DFT results

LDA gives an isolated sheet of GeBi<sub>2</sub>Te<sub>4</sub> in R-3m, No. 166 (2 layers thick) a cleavage energy of 0.3 J/m2.
SCAN predicts that lanthanum yttrium oxide in P3m1, No. 156 has an E<sub>form</sub> of -3.8 eV/atom.
r²SCAN gives Hf<sub>2</sub>CuAl in Fm-3m, No. 225 an average Fermi velocity of 3.089 10⁵ m/s, a polarization-averaged intraband plasma energy of 2.629 eV and an orientation-averaged ρλ product of 27.66 10⁻¹⁶ Ω m².
PBE+D3 gives an isolated sheet of Bi<sub>2</sub>InSbTe<sub>6</sub> in Pm, No. 6 (2 layers thick) a cleavage energy of 0.4 J/m2.
r²SCAN gives Ga<sub>2</sub>GeO<sub>5</sub> in C2/c, No. 15 an E<sub>form</sub> of -1.9 eV/atom.
PBEsol gives IrRhAl<sub>2</sub> in P4/mmm, No. 123 (2/2 superlattice) a ρ(300 K) of 5 uOhm cm.
VASP (tuned hybrid, single points) gives a hole polaron in MgO strained by +0.7% and 0% a migration energy E<sub>m</sub> of 0.175 eV.
PBE+D3(BJ) gives an isolated sheet of Hf<sub>3</sub>TaS<sub>3</sub>Se<sub>5</sub> in Pm, No. 6 (number of layers: 1) a cleavage energy of 0.5 J/m2.
PBE predicts that NaGd<sub>2</sub>F<sub>7</sub> in P2<sub>1</sub>, No. 4 has a maximum local magnetic moment of 6.82 μ_B, a magnetisation μ<sub>0M</sub> of 0.00 T and a lowest energy among non-FM spin configurations, referenced to FM of 0.0 meV per magnetic atom.
r2SCAN+rVV10 gives thorium triselenide in P2<sub>1</sub>/m, No. 11 a K<sub>0</sub> of 32 GPa.
r2SCAN+rVV10 predicts that CsCuO in Imma has a ρ of 3.96 g/cc and a crystal binding energy relative to isolated atoms of 3.59 eV/atom.
r²SCAN gives ScCoSi<sub>2</sub> in P6<sub>3</sub>/mmc, No. 194 a calculated energy band gap of 0.0 eV.
r2SCAN+D3(BJ) gives aluminum arsenide (+1.5% biaxial strain parallel to (110), zero out-of-plane strain) a strain energy of 5.821 meV/atom and an average in-plane stress (σ<sub>xx</sub> + σ<sub>yy</sub>)/2 (tensile > 0) of 2.722 GPa.
r2SCAN+U+rVV10 gives CsFeGeO<sub>4</sub> in P6<sub>3</sub>, No. 173 a calculated energy band gap of 3.5 eV.
PET-OMat-S+D3(BJ) (machine-learned potential) predicts that half-Heusler VFeSb has a mean κ<sub>lat</sub> (T = 300 K) of 24.67 W/m-K and an average lattice thermal conductivity of the isotopically pure crystal at 300 K of 24.91 W/m-K. In experiments on VFeSb (F-43m), the thermal conductivity is 13 W/(m K) (half-Heusler, 298 K).
r²SCAN gives Cs<sub>3</sub>LiF<sub>4</sub> in C2/m, No. 12 a total magnetic moment per atom of 0.0 μ_B/atom.